First-principles data

formula; symmetry; functional; n (r²SCAN); birefringence calculated with r²SCAN
ZrTaN3 (zirconium tantalum nitride); Pnma; r2SCAN, on the structure from r2SCAN, of the electrons alone, at long wavelengths; 3.398; 0.264